Simulation summary

Bi1 La3 Se2 (P-3m1) (at a pressure of 0.5 GPa) was studied in vdW-DF2, where its volume equals 33.6 Å³ per atom. Within r2SCAN+rVV10, M-antimony(III) oxyfluoride is found to have a shear modulus of 18.9 GPa, a Young's modulus of 46.8 GPa, a Poisson ratio of 0.24, a density of 5.38 g/cm³, a hydrostatic bulk modulus of 27.3 GPa and a universal anisotropy index of 0.93.